Calculated properties

Ge2 Mn3 (space group R-3m) was studied in DFT (r2SCAN), where its unit-cell volume (hexagonal axes) equals 452.4 Å³ and its number of formula units Z equals 6. Within DFT (PBE), Bi1 S5 Ta1 (space group Pm) is found to have a unit-cell volume of 212.9 Å³ and a number of atoms in the cell of 7. Within rev-vdW-DF2, LaInTe2 (space group I41/amd) is found to have a unit-cell volume (16 atoms) of 571.0 Å³. Within DFT (LDA), Cu3 Ni1 (space group Pm-3m) is found to have a unit-cell volume (Z = 1) of 42.42 Å³. Within DFT (PBE), C1 Si7 (space group P-43m) is found to have a unit-cell volume (8 atoms) of 139.7 Å³ and a volume per atom of 17.47 Å³. Within PBE+D3(BJ), Al4 S1 Se1 Te2 (space group P3m1) is found to have a unit-cell volume of 212.5 Å³ and a number of atoms in the cell of 8. Within DFT (r2SCAN), Pt3 Sb4 Zr3 (space group I-43d) is found to have a unit-cell volume (40 atoms) of 843.2 Å³ and a volume per atom of 21.08 Å³. Ge1 Mo1 Si1 (space group I4mm) was studied in DFT (PBE), where its unit-cell volume equals 86.82 Å³ and its number of atoms in the cell equals 6. Within DFT (PBEsol), sodium manganese dioxide (space group P-1) is found to have a unit-cell volume (4 atoms) of 42.76 Å³. Ni1 Ru1 Si1 (space group Pnma) was studied in DFT (r2SCAN), where its unit-cell volume equals 142.1 Å³ and its number of atoms in the cell equals 12. O4 Si1 Sn1 (space group P321) was studied in rigid-ion Morse (force field), where its unit-cell volume equals 243.0 Å³ and its number of formula units Z equals 2. Al1 Ga1 In1 N3 (space group I212121) was studied in DFT (r2SCAN) (remark: doubtful: a label or description may not fit the structure that was computed), where its unit-cell volume equals 591.2 Å³ and its number of formula units Z equals 8.